Simulation summary

Formula & Symmetry & Theory & Result \\
\hline
AgZnCrF6 & P-31c & r2SCAN+U & shear modulus 16.9 GPa; Young's modulus E 46.3 GPa; transverse contraction ratio 0.36; mass density 4.57 g/cc; bulk modulus under hydrostatic loading 49.3 GPa; elastic anisotropy (universal index) 1.2 \\
SnIn$_{2}$ZnBa & Imm2, #44 & r²SCAN & shear modulus 22.3 GPa; Young's modulus E 57.3 GPa; transverse contraction ratio 0.29; mass density 6.59 g/cc; bulk modulus under hydrostatic loading 44.8 GPa; elastic anisotropy (universal index) 0.42 \\
Li3SbO4 & P2/c & r²SCAN & shear modulus 64.1 GPa; Young's modulus E 158 GPa; transverse contraction ratio 0.23; mass density 4.55 g/cc; bulk modulus under hydrostatic loading 96.4 GPa; elastic anisotropy (universal index) 1.1 \\
CsBi & P21/c & r2SCAN+rVV10 & shear modulus 5 GPa; Young's modulus E 13 GPa \\
AlNi$_{4}$Mn & C2/m, #12 & r²SCAN & shear modulus 76.7 GPa; Young's modulus E 202 GPa; transverse contraction ratio 0.31; mass density 7.74 g/cc; bulk modulus under hydrostatic loading 181 GPa; elastic anisotropy (universal index) 2.4 \\
Magnéli phase V$_{6}$O$_{11}$ & - & r2SCAN+U & shear modulus 97.3 GPa; Young's modulus E 251 GPa; transverse contraction ratio 0.29; mass density 4.65 g/cc; bulk modulus under hydrostatic loading 197 GPa; elastic anisotropy (universal index) 0.33 \\
Ti2Rh3In2 & R-3m & r²SCAN & shear modulus 62.0 GPa; Young's modulus E 163 GPa; transverse contraction ratio 0.32; mass density 8.80 g/cc; bulk modulus under hydrostatic loading 148 GPa; elastic anisotropy (universal index) 0.14 \\
NH$_{4}$FePO$_{4}$·H$_{2}$O & Pc, #7 & r2SCAN+U+rVV10 & shear modulus 21 GPa; Young's modulus E 56 GPa \\